Q: What does r²SCAN+SOC give for the (100) facet of Pt5Rh2Mo2 (space group C2/m, no. 12) (16.5 Å film)?
A: The density of states within about 0.2 eV of the Fermi energy is 0.884 states/eV per atom.